First-principles data

compound  space group  functional  states at the Fermi level per eV per atom of its element (H 1s)  states at the Fermi level per eV per atom of its element (I 5p)
HI₂  #12  r²SCAN+rVV10  0.00  0.25